| Formula | Space group | Functional | Result |
|---|---|---|---|
| NdCrO3 | Pnma | r²SCAN+U | cell volume (Z = 4) 231.0 Å³ |
| AgAuZr2 | P4mm | r²SCAN+SOC | volume of the conventional unit cell 79.53 Å³; number of atoms in the cell 4; volume per atom 19.88 Å³ |
| SnNiLa2O6 | P4/mmm | PET-OMat-S (machine-learned potential) | volume of the unit cell (10 atoms) 130.7 Å³; volume per atom 13.07 Å³ |
| V3TiC2P2 | P3m1 | DFT-PBEsol | unit cell volume 88.83 Å³; number of atoms in the cell 8 |
| NiCoSi4 | R-3m | DFT (r2SCAN) | unit cell volume (hexagonal axes) 227.7 Å³; number of atoms in the cell 18; volume per atom 12.65 Å³ |
| ordered Ti0.5Zr0.5O2 | P4/nbm | DFT-PBE | unit-cell volume (12 atoms) 128.5 Å³ |
| Rb2LaBiS4 | P2/m | hybrid DFT (HSE06) | unit-cell volume (Z = 1) 237.9 Å³ |
| Ni6GeSi | P4/mmm | DFT (r2SCAN) | unit cell volume (8 atoms) 85.68 Å³ |
| Ta2Ba2Ra2O9 | P-3m1 | hybrid DFT (HSE06) | unit cell volume (Z = 1) 263.4 Å³ |
| Hf3PAs | Cmcm | hybrid DFT (HSE06) | cell volume V (Z = 4) 388.0 Å³ |
| RuTiBa2O6 | Fm-3m | hybrid DFT (HSE06) | volume of the unit cell (Z = 4) 503.2 Å³; volume per atom 12.58 Å³ |
| C15 Ni2La | Fd-3m | DFT-PBEsol | unit cell volume (Z = 8) 378.5 Å³; volume per atom 15.77 Å³ |
| PbAuCs2F6 | Fm-3m | DFT-PBEsol | volume of the unit cell 792.1 Å³; number of atoms in the cell 40; volume per atom 19.80 Å³ |
| Sr2La2Ag2Se3S3 | Cm | PET-OMAD-S (machine-learned potential) | unit cell volume 617.0 Å³; number of atoms in the cell 24 |
| LaU3As4 | Pm-3m | SevenNet-0 (machine-learned potential) | unit-cell volume (8 atoms) 204.0 Å³ |
| Al2La2Y | Cmmm | vdW-DF-C09 | cell volume V 290.5 Å³; number of formula units Z 2; volume per atom 29.05 Å³ |